First-principles data

NaCl-type InSe / G0W0 from r²SCAN / G0W0 quasiparticle lifetime of electrons 2 eV above the Fermi level 8.1 fs / single-shot GW inelastic MFP of excited electrons at 2 eV 6.9 nm / single-shot GW inelastic MFP of excited electrons at 5 eV 1.7 nm / G0W0 hole lifetime at 2 eV 9.0 fs / G0W0 hole inelastic mean free path at 2 eV 6.4 nm
Nb₃Si(PO₄)₆ (R3, #146) / r²SCAN / pressure coefficient of the band gap dE_g/dP 31.3 meV/GPa / calculated V(dE_g/dV) -2.19 eV / calculated derivative of the smallest direct gap with respect to ln V -2.07 eV / incompressibility K 69.8 GPa